Calculated properties

BaSrTl4Se4 (P2/m), on the lattice of BaSrTl4S4 | DFT (r2SCAN) | computed band gap: 1.46 eV
ordered Co3Al2.5Ga1.5 (Pm) | hybrid DFT (HSE06) (remark: doubtful: it includes the strain energy of another functional's geometry) | E_f: -0.20 eV atom⁻¹
SrY3Mg4 (P4/mmm) | hybrid DFT (HSE06) | bulk elastic modulus: 36 GPa
NaAgSiF6 (Pna21) | DFT (r2SCAN) | magnetic moment per atom: 0.00 μB per atom